Calculated properties

According to r²SCAN, LaAg2 (Imma) has a volume of the unit cell of 293.0 Å³, a number of atoms in the cell of 12 and a volume per atom of 24.42 Å³.

At the GGA-PBEsol level, Ag2CdSiSe2Te2 (Fmm2) shows a volume of the unit cell (Z = 4) of 886.7 Å³ and a volume per atom of 27.71 Å³.

At the r²SCAN level, FePdAs (P21/m) shows a volume of the unit cell (Z = 2) of 87.84 Å³.

According to r²SCAN, Mg3Fe4Pd6ZnAl6 (P4/mmm) has a volume of the unit cell of 280.4 Å³, a number of formula units Z of 1 and a volume per atom of 14.02 Å³.

At the r2SCAN+rVV10 level, 2H-NbTe2 (P63/mmc) shows a volume of the unit cell (6 atoms) of 164.7 Å³.

At the r²SCAN level, Dy8Ge5C2 (I-4) shows a volume of the unit cell (Z = 2) of 655.2 Å³ and a volume per atom of 21.84 Å³.

At the GGA-PBEsol level, BaSiN2 (I-42d) shows a volume of the unit cell of 227.7 Å³ and a number of formula units Z of 4.

According to r2SCAN+U, CoV2O4 (I4_1/amd) has a volume of the unit cell (Z = 4) of 299.3 Å³ and a volume per atom of 10.69 Å³.

According to BEEF-vdW, Y3Ni2Au (P4/mmm) has a volume of the unit cell of 126.1 Å³, a number of formula units Z of 1 and a volume per atom of 21.02 Å³.

At the PET-MAD-S 1.6 (machine-learned potential) level, Ga5P4As (I-4m2) shows a volume of the unit cell of 414.3 Å³ and a number of formula units Z of 2.

At the rev-vdW-DF2 level, Ti2MoAl (Fm-3m) shows a volume of the unit cell of 253.6 Å³ and a number of atoms in the cell of 16.

At the PET-MAD-S 1.6 (machine-learned potential) level, Nb4CN3 (P3m1) shows a volume of the unit cell of 177.7 Å³ and a number of atoms in the cell of 16.

At the GGA-PBE level, rock-salt AgF shows a volume of the unit cell of 127.1 Å³ and a number of formula units Z of 4.

At the PET-OMat-S (machine-learned potential) level, Mg3HfZr2Ni6 (Immm) shows a volume of the unit cell (24 atoms) of 362.0 Å³.

At the PET-MAD-S 1.6 (machine-learned potential) level, GaAl2N3 (P3m1) shows a volume of the unit cell (6 atoms) of 64.53 Å³.

At the DFT-LDA level, PbHgSSe (P3m1) shows a volume of the unit cell of 119.7 Å³ and a number of formula units Z of 1.

According to EAM (force field), WMo (Cmm2) has a volume of the unit cell (16 atoms) of 252.6 Å³ and a volume per atom of 15.79 Å³.

According to GGA-PBEsol, BeCd4S5 (I-4) has a volume of the unit cell of 440.6 Å³, a number of formula units Z of 2 and a volume per atom of 22.03 Å³.

According to r²SCAN, Al5GaN6 (P3m1) has a volume of the unit cell (Z = 1) of 126.8 Å³.

At the r2SCAN+D3(BJ) level, Zn2PF (P-6m2) shows a volume of the unit cell of 65.66 Å³ and a number of formula units Z of 1.

At the PET-OMAD-S (machine-learned potential) level, In3Ga2As4Bi (R3m) shows a volume of the unit cell (hexagonal axes) of 829.7 Å³ and a number of atoms in the cell of 30.

According to r²SCAN, Mg2WN3 (C2/c) has a volume of the unit cell (Z = 4) of 283.0 Å³.

At the HSE level, Na2Ti2As2O (I4/mmm) shows a volume of the unit cell of 251.3 Å³ and a number of atoms in the cell of 14.

According to r²SCAN, TaWRh2Si2 (P21/m) has a volume of the unit cell of 169.9 Å³, a number of atoms in the cell of 12 and a volume per atom of 14.16 Å³.